First-principles data

- rhombohedral RuRe₃Y₂ (R3̄m, no. 166): r²SCAN unit cell volume (hexagonal axes, 18 atoms) 331.2 Å³
- tetragonal IrSrBaO₄ (I4mm, no. 107): GGA-PBEsol unit cell volume 200.6 Å³, number of formula units Z 2, volume per atom 14.33 Å³